Task: estimate the LDA result for CsGaSe2 [C2/c].
Answer: unit cell volume 504.7 Å³ and number of formula units Z 4

Q: What does r2SCAN give for AlMgLiF6 [#163]?
A: The volume of the unit cell (Z = 2) is 175.9 Å³.